rhombohedral BaTiO$_3$ was studied in RPBE, where its volume of the conventional unit cell (hexagonal axes) equals 210.1 Å³, its number of formula units Z equals 3 and its volume per atom equals 14.01 Å³. tetragonal Ba$_2$CuNi$_3$P$_8$ (P$\bar{4}$m2) was studied in r2SCAN meta-GGA, where its volume of the conventional unit cell (Z = 1) equals 249.1 Å³. Within r2SCAN+rVV10, tetragonal CdZn$_3$Te$_4$ (I$\bar{4}$2m) is found to have a volume of the conventional unit cell of 475.0 Å³, a number of formula units Z of 2 and a volume per atom of 29.69 Å³. orthorhombic CuSc$_2$TeO$_6$ (Pnma) was studied in r2SCAN+rVV10, where its volume of the conventional unit cell equals 1014 Å³ and its number of atoms in the cell equals 80. Within HSE06 hybrid DFT, Na6H2ClF3 (Cm) is found to have a volume of the conventional unit cell of 352.5 Å³ and a number of formula units Z of 2. tetragonal LaOCl (P4/nmm) was studied in PBE+D3, where its volume of the conventional unit cell (Z = 2) equals 115.7 Å³ and its volume per atom equals 19.29 Å³. monoclinic MgGeO$_3$ (C2/m) was studied in r2SCAN meta-GGA, where its volume of the conventional unit cell (20 atoms) equals 203.2 Å³ and its volume per atom equals 10.16 Å³. Rb2HgPtF6 (#225) was studied in r2SCAN meta-GGA, where its volume of the conventional unit cell equals 821.2 Å³ and its number of atoms in the cell equals 40.